{"formula": "InGaTe₂ (indium gallium telluride)", "sg": "I222", "xc": "MACE-MPA-0 (machine-learned potential)", "unit cell volume (16 atoms) [Å³]": 500.6}